At the revTPSS level, Pt$_2$NiCd in C2/m shows a unit cell volume (8 atoms) of 117.8 Å³.
According to MS-B86bl, Al3Cu4 in I4/mmm has a conventional cell volume of 181.3 Å³, a number of formula units Z of 2 and a volume per atom of 12.95 Å³.
According to r2SCAN, BeAg2SnTe4 in I-42m has a volume of the conventional unit cell of 485.5 Å³ and a number of atoms in the cell of 16.
According to HSE06, LuCuSSe in C2/m has a volume of the unit cell (Z = 4) of 345.6 Å³.
According to OFR2, CaI$_2$ in P$\bar{3}$m1 has a cell volume V (Z = 1) of 119.6 Å³ and a volume per atom of 39.87 Å³.
According to r²SCAN+rVV10, C13H17NO4 in P-1 has a unit cell volume (Z = 2) of 609.7 Å³ and a volume per atom of 8.710 Å³.
According to GFN1-xTB (tight binding), CSi$_9$ in Imm2 has a volume of the conventional unit cell of 388.0 Å³ and a number of formula units Z of 2.
According to r2SCAN, CdCr$_2$SeS$_3$ in Imm2 has a unit-cell volume of 564.8 Å³ and a number of formula units Z of 4.
According to EAM (force field), PtAgCu$_2$ in P2/m has a cell volume (4 atoms) of 54.59 Å³.
According to HSE06, AgPdAu$_2$In in P3m1 has a volume of the conventional unit cell of 98.34 Å³, a number of atoms in the cell of 5 and a volume per atom of 19.67 Å³.
According to AM05, RbMgInTe$_2$ in Cmme has a cell volume V (Z = 4) of 822.9 Å³.
According to MACE-MPA-0 (machine-learned potential), TiNb in Pm$\bar{3}$m has a cell volume (Z = 1) of 35.20 Å³.
According to r²SCAN+rVV10, Ag$_2$Bi$_2$O$_3$ in P1 has a cell volume (77 atoms) of 1360 Å³.
According to r2SCAN, TaMo$_7$ in I4/mmm has a conventional cell volume (Z = 2) of 254.4 Å³ and a volume per atom of 15.90 Å³.
At the r2SCAN level, TaFe$_2$ in Fd$\bar{3}$m shows a unit cell volume (Z = 8) of 322.1 Å³.
According to MACE-MPA-0 (machine-learned potential), Co3Al2 in P4/mmm has a volume of the conventional unit cell of 114.9 Å³, a number of formula units Z of 2 and a volume per atom of 11.49 Å³.
According to PET-MAD-S 1.6 (machine-learned potential), InBN$_2$ in P$\bar{4}$m2 has a unit-cell volume of 39.78 Å³, a number of formula units Z of 1 and a volume per atom of 9.946 Å³.
According to rev-vdW-DF2, NbCl$_4$ in C2/m has a unit-cell volume of 481.8 Å³ and a number of formula units Z of 4.
At the PBEsol level, Ta$_2$PdAl$_3$ in P6$_3$/mmc shows a unit-cell volume of 182.7 Å³, a number of formula units Z of 2 and a volume per atom of 15.23 Å³.
At the vdW-DF level, InGaP$_2$ in P3m1 shows a unit-cell volume of 100.6 Å³ and a number of atoms in the cell of 4.
According to PET-OMat-S (machine-learned potential), Sc$_4$Ir in P$\bar{1}$ has a unit-cell volume (Z = 1) of 107.9 Å³.
According to r2SCAN, ThPtSn in F$\bar{4}$3m has a unit cell volume of 314.0 Å³ and a number of formula units Z of 4.
At the PET-OMAD-S (machine-learned potential) level, Ga$_2$Te$_3$ in I4$_1$md shows a unit cell volume of 691.2 Å³, a number of atoms in the cell of 20 and a volume per atom of 34.56 Å³.
According to HSE06, CsOsCl$_6$ in R$\bar{3}$ has a volume of the unit cell (hexagonal axes) of 759.1 Å³ and a number of formula units Z of 3.
At the PBEsol+D3(BJ) level, HgZnSSe in Pmm2 shows a cell volume V of 91.35 Å³, a number of atoms in the cell of 4 and a volume per atom of 22.84 Å³.
At the HSE06 level, BaLuCuSe$_3$ in Cmcm shows a volume of the unit cell (24 atoms) of 609.2 Å³ and a volume per atom of 25.39 Å³.
At the PBEsol level, Pt$_2$Au in Fd$\bar{3}$m shows a unit cell volume of 401.6 Å³ and a number of formula units Z of 8.
According to r2SCAN, Ca$_2$ZnGa$_3$ in Fmmm has a unit cell volume (48 atoms) of 1030 Å³.
At the r²SCAN+rVV10 level, Rb2GaAlSe4 in Fddd shows a volume of the conventional unit cell of 1983 Å³ and a number of formula units Z of 8.
At the RPBE level, Zn$_2$SeTe in R3m shows a cell volume V (hexagonal axes, 12 atoms) of 329.8 Å³ and a volume per atom of 27.48 Å³.
According to LDA, IrCo$_2$NiAl$_4$ in R$\bar{3}$m has a volume of the conventional unit cell (hexagonal axes, 24 atoms) of 280.5 Å³.
According to PET-OMAD-S (machine-learned potential), Li$_3$N in P6/mmm has a unit cell volume (Z = 1) of 43.25 Å³ and a volume per atom of 10.81 Å³.